Calculated properties

strontium cerium oxide SrCeO3 (R3c) | DFT-r2SCAN | κL along the highest-κ direction at 600 K (r2SCAN, BTE): 2.30 W/(m K)